Task: estimate the DFT (PBEsol) result for MgGeN2 (R-3m, #166).
Answer: lowest optical-branch frequency at the BZ center (negative for an imaginary mode) 120.9 cm⁻¹

Q: What does r2SCAN meta-GGA give for MgAl2O4 spinel (-1.6% biaxial strain in the (111) plane)?
A: The lowest optical-branch frequency at the BZ center (negative for an imaginary mode) is 264.4 cm⁻¹, the average lattice thermal conductivity at 300 K is 42.57 W m-1 K-1, the basal-plane (⊥ c) lattice thermal conductivity at T = 300 K is 42.19 W m-1 K-1, the c-axis component of the lattice thermal conductivity tensor at 300 K is 43.34 W m-1 K-1 and the mean κ_lat of the monoisotopic crystal at T = 300 K is 43.14 W m-1 K-1.
When unstrained MgAl2O4 (Fd-3m) is measured, the thermal conductivity is 15 W/(m K) (ceramic).

Task: estimate the PET-OMat-S (machine-learned potential) result for W5Ta4Co (P4/mmm, #123).
Answer: lowest optical-branch frequency at the BZ center (negative for an imaginary mode) 40.22 cm⁻¹

Task: estimate the DFT (PBEsol) result for In2SSeTe (Cm).
Answer: lowest optical-branch frequency at the BZ center (negative for an imaginary mode) 31.76 cm⁻¹, average lattice thermal conductivity at 300 K 1.744 W m-1 K-1 and mean κ_lat of the monoisotopic crystal at T = 300 K 1.756 W m-1 K-1